Simulation summary

| crystal | symmetry | theory | remark | net magnetic moment [μB/formula unit] |
|---|---|---|---|---|
| cubic plutonium dodecaboride | Fm-3m | LDA | other calculations of this phase find no net moment | 4.11 |
| orthorhombic CaYCo | Cmcm | r2SCAN | - | 0.00 |
| tetragonal Ni4ZnCdO8 | I-4 | PBEsol+U | another spin order may be lower | 4.00 |
| monoclinic DyCrGeO5 | C2/c | r2SCAN | 4f moments left out | 0.00 |